DFT results

| crystal | symmetry | functional | result |
|---|---|---|---|
| CsNdZnTe3 | Cmcm | r2SCAN+rVV10 | first moment of the normalized cesium partial phonon density of states 54 cm-1; first moment of the normalized neodymium partial phonon density of states 97 cm-1; first moment of the normalized zinc partial phonon density of states 121 cm-1; first moment of the normalized tellurium partial phonon density of states 97 cm-1 |
| KScO2 | R-3m | r2SCAN meta-GGA | first moment of the normalized potassium partial phonon density of states 163 cm-1; first moment of the normalized scandium partial phonon density of states 277 cm-1; first moment of the normalized oxygen partial phonon density of states 390 cm-1 |
| LiAlSi2O6 | C2/c | r2SCAN meta-GGA | first moment of the normalized lithium partial phonon density of states 292 cm-1; first moment of the normalized aluminum partial phonon density of states 413 cm-1; first moment of the normalized silicon partial phonon density of states 605 cm-1; first moment of the normalized oxygen partial phonon density of states 535 cm-1 |
| SrLa2Se4 | Fd-3m | r2SCAN+rVV10 | first moment of the normalized strontium partial phonon density of states 109 cm-1; first moment of the normalized lanthanum partial phonon density of states 106 cm-1; first moment of the normalized selenium partial phonon density of states 121 cm-1 |
| K3CeY2Se6 | C2/m | r2SCAN+rVV10 | first moment of the normalized potassium partial phonon density of states 123 cm-1; first moment of the normalized cerium partial phonon density of states 113 cm-1; first moment of the normalized yttrium partial phonon density of states 139 cm-1; first moment of the normalized selenium partial phonon density of states 129 cm-1 |
| orthorhombic MnFeP | Pnma | r2SCAN meta-GGA | first moment of the normalized manganese partial phonon density of states 186 cm-1; first moment of the normalized iron partial phonon density of states 262 cm-1; first moment of the normalized phosphorus partial phonon density of states 351 cm-1 |
| YAgCr2O8 | I-4m2 | r2SCAN meta-GGA | first moment of the normalized silver partial phonon density of states 94 cm-1; first moment of the normalized yttrium partial phonon density of states 167 cm-1; first moment of the normalized chromium partial phonon density of states 443 cm-1; first moment of the normalized oxygen partial phonon density of states 422 cm-1 |
| CeNbO4 | C2/c | r2SCAN+U | first moment of the normalized cerium partial phonon density of states 133 cm-1; first moment of the normalized niobium partial phonon density of states 260 cm-1; first moment of the normalized oxygen partial phonon density of states 412 cm-1 |